Crystal, Symmetry, Theory, Remark, Result
Cd4 Mg1 S4 Se1, I-4, r²SCAN, -, unit cell volume 508.8 Å³; number of formula units Z 2; volume per atom 25.44 Å³
Ti3Co2Al3, P-62m, EAM (force field), doubtful: it relaxed to a cell whose proportions differ from the given one's by over 8%, unit cell volume (8 atoms) 130.4 Å³
Ge1 S1 Se1, P21/c, HSE06+D3, -, cell volume 328.2 Å³; number of atoms in the cell 12; volume per atom 27.35 Å³
Al1 Ga4 In1 S3 Te3, Cm, r²SCAN+D3(BJ), -, unit cell volume 625.5 Å³; number of atoms in the cell 24
Cl6 In1 Tl2 Y1, R3, PET-OMat-S (machine-learned potential), -, "unit-cell volume (hexagonal axes, 30 atoms) 1060 Å³; volume per atom 35.33 Å³"
Cu1 Rh1 Si2 Ti1, I-4m2, GGA-PBEsol, -, unit cell volume 137.9 Å³; number of atoms in the cell 10; volume per atom 13.79 Å³
Ge1 Pb1 Sn2, Pm, GGA-PBE, -, unit cell volume 417.0 Å³; number of atoms in the cell 12; volume per atom 34.75 Å³
WAu3, Pmmn, HSE12, -, unit cell volume (Z = 2) 133.9 Å³
Sr3As4, Fdd2, r²SCAN, -, unit cell volume (Z = 8) 1614 Å³
B1 Ga1 S4 Zn1, I-4, HSE, -, unit cell volume (Z = 2) 264.5 Å³; volume per atom 18.89 Å³
Ba1 Ge3 Pd1, I4mm, GGA-PBEsol, -, cell volume 211.3 Å³; number of atoms in the cell 10
terbium titanate, Fd-3m, HSEsol, -, cell volume 1007 Å³; number of atoms in the cell 88
VMn2Co3Ge2Si, Amm2, r²SCAN, -, volume of the unit cell (Z = 2) 229.1 Å³
Co1 La3 Zn1, C2/m, r²SCAN+rVV10, -, unit cell volume 521.0 Å³; number of formula units Z 4
As2 Bi4 S3, P-3m1, r²SCAN+rVV10, -, volume of the unit cell (Z = 8) 1948 Å³
Ag2 Br6 Tc1, R-3, r²SCAN+rVV10, -, "volume of the conventional unit cell (hexagonal axes, Z = 3) 700.5 Å³"
Ce3 Ga1 N1, Pm-3m, r²SCAN, -, conventional cell volume 116.1 Å³; number of formula units Z 1; volume per atom 23.22 Å³
AlB2-type yttrium diboride, -, HSE12s, -, unit-cell volume (3 atoms) 36.02 Å³
tin monoxide, Pmn21, PBE+D3(BJ), -, volume of the conventional unit cell 74.15 Å³; number of atoms in the cell 4; volume per atom 18.54 Å³
WSnS3Te, Imm2, GGA-PBEsol, -, unit-cell volume 611.0 Å³; number of formula units Z 4
In1 Ir4 Y5, P4/mmm, r²SCAN, -, unit-cell volume 213.7 Å³; number of atoms in the cell 10
GaClBr2, P1, r²SCAN+D3(BJ), -, cell volume V 210.9 Å³; number of formula units Z 2
SrSnF6, R-3m, LDA+U, -, "conventional cell volume (hexagonal axes, Z = 3) 311.1 Å³"
dimolybdenum carbide, R-3m, HSE, -, cell volume V (hexagonal axes) 109.2 Å³; number of atoms in the cell 9
In2Ga3P5, I-4m2, r²SCAN, -, conventional cell volume 447.1 Å³; number of formula units Z 2; volume per atom 22.35 Å³
Cd1 Na4 S4 Zn1, I222, GGA-PBEsol, -, unit cell volume 442.2 Å³; number of formula units Z 2
Au1 Pd1 Pt1 Ta1, I-4m2, DFT-LDA, -, unit-cell volume (Z = 2) 123.0 Å³; volume per atom 15.38 Å³
Hf3TiIr12, P4/mmm, r²SCAN, -, volume of the unit cell (16 atoms) 241.0 Å³
scandium monogermanide, Cmcm, r²SCAN+rVV10, -, cell volume V (Z = 4) 151.1 Å³
Br8 O2 Tl7 V2, Immm, r²SCAN+U+rVV10, -, cell volume 988.4 Å³; number of atoms in the cell 38; volume per atom 26.01 Å³
In1 O6 Sc3, P-3m1, SevenNet-l3i5 (machine-learned potential), -, volume of the conventional unit cell 129.2 Å³; number of formula units Z 1
La1 O8 Sc1 Ta2, Cm, GGA-PBEsol, -, unit-cell volume 318.7 Å³; number of formula units Z 2